First-principles data

Compound; Symmetry; Functional; Volume-normalized absorption cross section of a small nanosphere in water (400–700 nm) [μm²/μm³]; Volume-normalized absorption cross section of a small nanosphere in water (700–1350 nm) [μm²/μm³]
BaAu₁₁Zn; C2/m; r2SCAN; 27; 3.6
CaLa₂Pd₉; R3̄m; r2SCAN; 16; 4.6
ZrAgAuIn; F4̄3m; r2SCAN; 13; 5.8
Ce₂Ir₅B₂; R3̄m; r2SCAN; 10; 3.0
AgMo₆Se₆; C2/m; r2SCAN+rVV10; 5.9; 1.3
Y5IrAg4; P4/mmm; r2SCAN; 30; 8.3
Mg4Ir7Ge6; Im-3m; r2SCAN; 9.4; 5.2
ordered Ba₀.₅Ca₀.₅ZnSi; P3̄m1; r2SCAN; 16; 3.4
MgRhAg₂; P4/mmm; r2SCAN; 17; 6.3
Nb₂NiSe₄S₂; C2/m; r2SCAN+rVV10; 10; 4.6
Pd₅AgAs; P4/mmm; r2SCAN; 18; 5.0
Sc₄Sn₃; I4̄3d; r2SCAN; 16; 5.0
WRh₂Pt; Ama2; r2SCAN; 5.8; 2.8
Ni₄PtIn; F4̄3m; r2SCAN; 18; 4.4
Ni3InTe2; I4/mmm; r2SCAN; 19; 6.5
La5SbS4; I4/mmm; r2SCAN+rVV10; 23; 24
Zr₂RuZn₃; R3̄m; r2SCAN; 15; 5.0
YScP₂; R3̄m; r2SCAN; 13; 4.1
Pd2Sb; Cmc21; r2SCAN; 19; 4.3
La₃Rh₂Si₄; C2/m; r2SCAN; 17; 6.1
SrCaN; R3m; r2SCAN+rVV10; 11; 16
Sc₂AgZn₃; Pmm2; r2SCAN; 26; 5.6
Cu8ZnIn3; R3m; r2SCAN; 13; 3.8
Nb3AuC; Cmcm; r2SCAN; 13; 4.1
Zr₂Ti₃Co₂; C2/m; r2SCAN; 11; 4.0
ScTiGa; P4/nmm; r2SCAN; 20; 4.6
LaNbRu; P4/nmm; r2SCAN; 11; 4.9
ScMg₂Al; Cmcm; r2SCAN; 17; 4.2
Sb₄As₂Se₃; C2/m; r2SCAN+rVV10; 9.3; 2.3
Sr₃Zn₉Ga₂; Immm; r2SCAN; 16; 3.8
Pd3Zn8; C2/m; r2SCAN; 20; 3.6
TaNb5W2; I4/mmm; r2SCAN; 12; 4.9